MACE-MPA-0+D3(BJ) (machine-learned potential) predicts that H<sub>2</sub>P<sub>2</sub>ZrO<sub>6</sub> in P-3m1 has a unit cell volume of 138.6 Å³ and a number of formula units Z of 1.
PBEsol predicts that RuCoSi<sub>2</sub> in P4/mmm has a conventional cell volume of 45.65 Å³ and a number of formula units Z of 1.
SevenNet-0 (machine-learned potential) gives ScFeNiGe2 in I-4m2 a cell volume (Z = 2) of 151.0 Å³ and a volume per atom of 15.10 Å³.
HSE06 predicts that CsAl(CO3)2 in R-3 has a cell volume V (hexagonal axes) of 396.0 Å³ and a number of atoms in the cell of 30.
PBEsol gives BAlAsBi in P3m1 a unit cell volume of 80.57 Å³, a number of atoms in the cell of 4 and a volume per atom of 20.14 Å³.
SG4 gives Ir<sub>7</sub>In in Fm-3m a unit cell volume of 466.0 Å³ and a number of formula units Z of 4.
r2SCAN predicts that Sc<sub>4</sub>ZnGa<sub>3</sub> in Amm2 has a cell volume V (16 atoms) of 310.6 Å³ and a volume per atom of 19.41 Å³.
r2SCAN predicts that Ta<sub>7</sub>N<sub>9</sub> in Immm has a unit cell volume of 364.2 Å³, a number of formula units Z of 2 and a volume per atom of 11.38 Å³.
r2SCAN+rVV10 gives Ni<sub>4</sub>SiSe<sub>2</sub> in P2<sub>1</sub>/m a volume of the conventional unit cell (14 atoms) of 204.3 Å³ and a volume per atom of 14.59 Å³.
PET-MAD-S 1.6 (machine-learned potential) predicts that Al<sub>3</sub>B<sub>5</sub>Ge in Amm2 has a unit cell volume of 179.1 Å³, a number of formula units Z of 2 and a volume per atom of 9.953 Å³.
r2SCAN+U gives Ba<sub>8</sub>Y<sub>4</sub>CuW<sub>3</sub>O<sub>24</sub> in I4/mmm a conventional cell volume of 1198 Å³ and a number of atoms in the cell of 80.
HSE06 predicts that CaCu<sub>2</sub>Ga in R-3m has a unit cell volume (hexagonal axes, Z = 3) of 234.2 Å³.
HSE06 gives Sr<sub>2</sub>Bi<sub>2</sub>O<sub>2</sub>Te<sub>3</sub> in C2/m a volume of the conventional unit cell of 513.4 Å³ and a number of formula units Z of 2.
HISS gives AlB2-type zirconium boride a volume of the unit cell (3 atoms) of 30.26 Å³.
r2SCAN gives Ba<sub>2</sub>Mg<sub>4</sub>AuGe<sub>3</sub> in P-4m2 a unit cell volume (Z = 1) of 249.4 Å³.
r2SCAN+rVV10 predicts that Ge₂TeSeS₂ in P1 has a volume of the conventional unit cell of 164.1 Å³ and a number of formula units Z of 1.
PBEsol predicts that Li<sub>2</sub>Pd<sub>3</sub>PtH<sub>2</sub> in P4/mmm has a unit cell volume of 85.68 Å³, a number of atoms in the cell of 8 and a volume per atom of 10.71 Å³.
SevenNet-l3i5 (machine-learned potential) gives O3-type NaCrS2 in R-3m a unit-cell volume (hexagonal axes, Z = 3) of 217.2 Å³.
PET-OMat-S+D3(BJ) (machine-learned potential) predicts that lithium niobate-type zinc metagermanate has a volume of the unit cell (hexagonal axes) of 292.5 Å³ and a number of atoms in the cell of 30.
PBEsol gives Ra<sub>2</sub>ErMoO<sub>6</sub> in Fm-3m a volume of the unit cell of 594.5 Å³ and a number of formula units Z of 4.
Stillinger-Weber (force field) predicts that Zn<sub>3</sub>S<sub>2</sub>Se in P6<sub>3</sub>mc has a unit-cell volume of 250.5 Å³, a number of atoms in the cell of 12 and a volume per atom of 20.87 Å³.
r2SCAN predicts that Sc<sub>2</sub>PdGe in P2<sub>1</sub>/m has a volume of the unit cell of 153.7 Å³ and a number of atoms in the cell of 8.
LDA predicts that PtNi in R-3m has a unit cell volume (hexagonal axes, 6 atoms) of 76.05 Å³.
optPBE-vdW predicts that Cd2MnI6 in P-31m has a cell volume (9 atoms) of 333.8 Å³ and a volume per atom of 37.09 Å³.